1. Na2InPuBr8 (P2/m): r2SCAN+rVV10 sizes of spin moments (with spin-orbit coupling, Pu) 4.61 μB
2. GdRhPt (Imma): r2SCAN sizes of spin moments (with spin-orbit coupling, Gd) 7.11 μB, net spin moment (with spin-orbit coupling) 7.18 μB per formula unit